Calculated properties

- rhombohedral magnesium sulfate (R-3, #148): r2SCAN+rVV10 magnetic moment 0.0 μB per atom
- Mg2SnSiN4 (I-4): DFT (LDA) lowest optical phonon at the zone centre (negative if imaginary) 229.6 cm⁻¹, mean electronic relative permittivity 5.095